DFT results

hexagonal CaZnSn in P6₃/mmc, conduction-band electrons by HSE06+SOC → S (600 K, doping 1e+18 cm⁻³) -55 μV K⁻¹, S (600 K, doping 1e+19 cm⁻³) -57 μV K⁻¹, S (600 K, doping 1e+20 cm⁻³) -67 μV K⁻¹, S (600 K, doping 1e+21 cm⁻³) -79 μV K⁻¹
tetragonal Ga₄GeSb₂Te in I4̄2m, conduction-band electrons by HSE06+SOC → S (600 K, doping 1e+18 cm⁻³) -437 μV K⁻¹, S (600 K, doping 1e+19 cm⁻³) -248 μV K⁻¹, S (600 K, doping 1e+20 cm⁻³) -110 μV K⁻¹
trigonal Tl₃V₅O₁₄ in P31m, conduction-band electrons by r2SCAN+SOC → S (600 K, doping 1e+18 cm⁻³) -758 μV K⁻¹, S (600 K, doping 1e+19 cm⁻³) -560 μV K⁻¹, S (600 K, doping 1e+20 cm⁻³) -361 μV K⁻¹, S (600 K, doping 1e+21 cm⁻³) -163 μV K⁻¹
rhombohedral InSiTe in R3̄m, conduction-band electrons by HSE06+SOC → S (600 K, doping 1e+19 cm⁻³) -300 μV K⁻¹, S (600 K, doping 1e+20 cm⁻³) -168 μV K⁻¹, S (600 K, doping 1e+21 cm⁻³) -65 μV K⁻¹
triclinic In₂O(AsO₄) in P1̄, conduction-band electrons by HSE06+SOC → S (600 K, doping 1e+18 cm⁻³) -573 μV K⁻¹, S (600 K, doping 1e+19 cm⁻³) -375 μV K⁻¹, S (600 K, doping 1e+20 cm⁻³) -186 μV K⁻¹, S (600 K, doping 1e+21 cm⁻³) -51 μV K⁻¹
BiCuZrS4 in Imma, electrons by r2SCAN+SOC (remark: The undoped crystal's own electrons and holes change the coefficient by 10 μV/K or more up to 10¹⁸ per cm³ at 600 K and up to 10¹⁹ at 900 K, and the second set's often at heavier doping and lower temperature too. Those values hang on the gap, and on giving electrons and holes the same relaxation time. r2SCAN usually makes a gap too narrow. HSE06 gives these bands a gap of 0.87 eV) → S (600 K, doping 1e+18 cm⁻³) -263 μV K⁻¹, S (600 K, doping 1e+19 cm⁻³) -300 μV K⁻¹, S (600 K, doping 1e+20 cm⁻³) -154 μV K⁻¹, S (600 K, doping 1e+21 cm⁻³) -47 μV K⁻¹
tetragonal LiInO₂, holes by r2SCAN+SOC → S (600 K, doping 1e+18 cm⁻³) 770 μV K⁻¹, S (600 K, doping 1e+19 cm⁻³) 572 μV K⁻¹, S (600 K, doping 1e+20 cm⁻³) 375 μV K⁻¹, S (600 K, doping 1e+21 cm⁻³) 191 μV K⁻¹
CdZnO2 in Pmn21, electrons by r2SCAN+SOC (remark: The undoped crystal's own electrons and holes change the coefficient by 10 μV/K or more up to 10¹⁸ per cm³ at 600 K and up to 10¹⁹ at 900 K, and the second set's often at heavier doping and lower temperature too. Those values hang on the gap, and on giving electrons and holes the same relaxation time. r2SCAN usually makes a gap too narrow. HSE06 gives these bands a gap of 1.47 eV) → S (600 K, doping 1e+18 cm⁻³) -249 μV K⁻¹, S (600 K, doping 1e+19 cm⁻³) -138 μV K⁻¹, S (600 K, doping 1e+20 cm⁻³) -52 μV K⁻¹
tetragonal Ba₂Sr₂P₂O in I4/mmm, holes by HSE06+SOC → S (600 K, doping 1e+18 cm⁻³) 550 μV K⁻¹, S (600 K, doping 1e+19 cm⁻³) 356 μV K⁻¹, S (600 K, doping 1e+20 cm⁻³) 188 μV K⁻¹, S (600 K, doping 1e+21 cm⁻³) 97 μV K⁻¹
hexagonal SrZnSn in P6₃/mmc, holes by HSE06+SOC → S (600 K, doping 1e+18 cm⁻³) -26 μV K⁻¹, S (600 K, doping 1e+19 cm⁻³) -22 μV K⁻¹, S (600 K, doping 1e+20 cm⁻³) 13 μV K⁻¹
Mg3CdO4 in Pmmm, electrons by r2SCAN+SOC → S (600 K, doping 1e+18 cm⁻³) -436 μV K⁻¹, S (600 K, doping 1e+19 cm⁻³) -243 μV K⁻¹, S (600 K, doping 1e+20 cm⁻³) -87 μV K⁻¹
tetragonal Na₂UF₈ in I4/mmm, holes by r2SCAN+SOC (remark: The holes are so heavy that they may hop rather than move in bands, which the calculation assumes) → S (600 K, doping 1e+18 cm⁻³) 793 μV K⁻¹, S (600 K, doping 1e+19 cm⁻³) 595 μV K⁻¹, S (600 K, doping 1e+20 cm⁻³) 397 μV K⁻¹, S (600 K, doping 1e+21 cm⁻³) 206 μV K⁻¹
orthorhombic SrGa₂Te₄ in Cccm, holes by HSE06+SOC → S (600 K, doping 1e+18 cm⁻³) 562 μV K⁻¹, S (600 K, doping 1e+19 cm⁻³) 366 μV K⁻¹, S (600 K, doping 1e+20 cm⁻³) 189 μV K⁻¹, S (600 K, doping 1e+21 cm⁻³) 78 μV K⁻¹
monazite-type YPO₄, holes by HSE06+SOC (remark: The holes are so heavy that they may hop rather than move in bands, which the calculation assumes) → S (600 K, doping 1e+18 cm⁻³) 788 μV K⁻¹, S (600 K, doping 1e+19 cm⁻³) 590 μV K⁻¹, S (600 K, doping 1e+20 cm⁻³) 392 μV K⁻¹, S (600 K, doping 1e+21 cm⁻³) 193 μV K⁻¹
monoclinic SrCF in C2/m, holes by r2SCAN+SOC (remark: The holes are so heavy that they may hop rather than move in bands, which the calculation assumes) → S (600 K, doping 1e+18 cm⁻³) 850 μV K⁻¹, S (600 K, doping 1e+19 cm⁻³) 652 μV K⁻¹, S (600 K, doping 1e+20 cm⁻³) 453 μV K⁻¹, S (600 K, doping 1e+21 cm⁻³) 254 μV K⁻¹
BaCaZnP2 in Cmc21, electrons by r2SCAN+SOC (remark: The undoped crystal's own electrons and holes change the coefficient by 10 μV/K or more up to 10¹⁸ per cm³ at 900 K, and the second set's often at heavier doping and lower temperature too. Those values hang on the gap, and on giving electrons and holes the same relaxation time. r2SCAN usually makes a gap too narrow. HSE06 gives these bands a gap of 1.18 eV) → S (600 K, doping 1e+18 cm⁻³) -491 μV K⁻¹, S (600 K, doping 1e+19 cm⁻³) -296 μV K⁻¹, S (600 K, doping 1e+20 cm⁻³) -126 μV K⁻¹, S (600 K, doping 1e+21 cm⁻³) -54 μV K⁻¹
monoclinic K₂Cu₂GeS₄ in P2/c, conduction-band electrons by r2SCAN+SOC → S (600 K, doping 1e+18 cm⁻³) -523 μV K⁻¹, S (600 K, doping 1e+19 cm⁻³) -329 μV K⁻¹, S (600 K, doping 1e+20 cm⁻³) -169 μV K⁻¹, S (600 K, doping 1e+21 cm⁻³) -87 μV K⁻¹
3R-Ta₂CS₂ in R3̄m, holes by r2SCAN+SOC (remark: The undoped crystal's own electrons and holes change the coefficient by 10 μV/K or more up to 10²¹ per cm³ at 300 K, up to 10²¹ at 600 K and up to 10²¹ at 900 K, and the second set's often at heavier doping and lower temperature too. Those values, of which some even have their sign reversed, hang on the overlap, and on giving electrons and holes the same relaxation time. r2SCAN can close a real gap) → S (600 K, doping 1e+18 cm⁻³) -18 μV K⁻¹, S (600 K, doping 1e+20 cm⁻³) -19 μV K⁻¹, S (600 K, doping 1e+21 cm⁻³) -20 μV K⁻¹
orthorhombic Sr₃GeO in Imma, holes by r2SCAN+SOC (remark: The undoped crystal's own electrons and holes change the coefficient by 10 μV/K or more up to 10¹⁸ per cm³ at 600 K and up to 10¹⁹ at 900 K, and the second set's often at heavier doping and lower temperature too. Those values hang on the gap, and on giving electrons and holes the same relaxation time. r2SCAN usually makes a gap too narrow. HSE06 gives these bands a gap of 0.56 eV) → S (600 K, doping 1e+18 cm⁻³) 373 μV K⁻¹, S (600 K, doping 1e+19 cm⁻³) 284 μV K⁻¹, S (600 K, doping 1e+20 cm⁻³) 140 μV K⁻¹, S (600 K, doping 1e+21 cm⁻³) 52 μV K⁻¹
tetragonal Mg₂Ir₅SiB₂ in P4/mbm, holes by HSE06+SOC → S (600 K, doping 1e+18 cm⁻³) 7 μV K⁻¹, S (600 K, doping 1e+19 cm⁻³) 7 μV K⁻¹, S (600 K, doping 1e+20 cm⁻³) 7 μV K⁻¹
tetragonal zircon BiVO₄ in I4₁/amd, conduction-band electrons by r2SCAN+SOC → S (600 K, doping 1e+18 cm⁻³) -748 μV K⁻¹, S (600 K, doping 1e+19 cm⁻³) -550 μV K⁻¹, S (600 K, doping 1e+20 cm⁻³) -352 μV K⁻¹, S (600 K, doping 1e+21 cm⁻³) -155 μV K⁻¹
tetragonal Cu₂InAlTe₄ in I4̄2m, conduction-band electrons by HSE06+SOC → S (600 K, doping 1e+18 cm⁻³) -472 μV K⁻¹, S (600 K, doping 1e+19 cm⁻³) -278 μV K⁻¹, S (600 K, doping 1e+20 cm⁻³) -116 μV K⁻¹, S (600 K, doping 1e+21 cm⁻³) -47 μV K⁻¹
BaIrP in P213, holes by r2SCAN+SOC (remark: The undoped crystal's own electrons and holes change the coefficient by 10 μV/K or more up to 10²¹ per cm³ at 300 K, up to 10²¹ at 600 K and up to 10²¹ at 900 K, and the second set's often at heavier doping and lower temperature too. Those values, of which some even have their sign reversed, hang on the overlap, and on giving electrons and holes the same relaxation time. r2SCAN can close a real gap. HSE06 gives these bands no gap) → S (600 K, doping 1e+18 cm⁻³) 1 μV K⁻¹, S (600 K, doping 1e+19 cm⁻³) 1 μV K⁻¹, S (600 K, doping 1e+20 cm⁻³) 1 μV K⁻¹, S (600 K, doping 1e+21 cm⁻³) 6 μV K⁻¹
Ca2NbN3 in C2/c, holes by r2SCAN+SOC → S (600 K, doping 1e+18 cm⁻³) 552 μV K⁻¹, S (600 K, doping 1e+19 cm⁻³) 356 μV K⁻¹, S (600 K, doping 1e+20 cm⁻³) 173 μV K⁻¹, S (600 K, doping 1e+21 cm⁻³) 55 μV K⁻¹
trigonal BiB₂O₄F in P3₂, conduction-band electrons by HSE06+SOC → S (600 K, doping 1e+18 cm⁻³) -744 μV K⁻¹, S (600 K, doping 1e+19 cm⁻³) -545 μV K⁻¹, S (600 K, doping 1e+20 cm⁻³) -347 μV K⁻¹, S (600 K, doping 1e+21 cm⁻³) -150 μV K⁻¹
tetragonal Sr(NH₂)₂ in I4₁/amd, conduction-band electrons by r2SCAN+SOC → S (600 K, doping 1e+18 cm⁻³) -486 μV K⁻¹, S (600 K, doping 1e+19 cm⁻³) -291 μV K⁻¹, S (600 K, doping 1e+20 cm⁻³) -120 μV K⁻¹
wurtz-stannite Cu₂MgSiSe₄, conduction-band electrons by r2SCAN+SOC → S (600 K, doping 1e+18 cm⁻³) -367 μV K⁻¹, S (600 K, doping 1e+19 cm⁻³) -185 μV K⁻¹, S (600 K, doping 1e+20 cm⁻³) -93 μV K⁻¹
triclinic C₁₄H₂₆N₂O₁₂Zn in P1̄, conduction-band electrons by r2SCAN+SOC (remark: The electrons are so heavy that they may hop rather than move in bands, which the calculation assumes) → S (600 K, doping 1e+18 cm⁻³) -731 μV K⁻¹, S (600 K, doping 1e+19 cm⁻³) -532 μV K⁻¹, S (600 K, doping 1e+20 cm⁻³) -333 μV K⁻¹, S (600 K, doping 1e+21 cm⁻³) -119 μV K⁻¹
monoclinic AuNb(PO₄)₂ in C2/m, conduction-band electrons by HSE06+SOC → S (600 K, doping 1e+18 cm⁻³) -677 μV K⁻¹, S (600 K, doping 1e+19 cm⁻³) -479 μV K⁻¹, S (600 K, doping 1e+20 cm⁻³) -287 μV K⁻¹, S (600 K, doping 1e+21 cm⁻³) -145 μV K⁻¹